Computed values

CsS4ScSn in C2/m; HSEsol; static dielectric constant κ: 10.7
LaO8Ta2Y in P2, -1.2% biaxial strain in the (001) plane; GGA-PBEsol; static dielectric constant κ: 16.6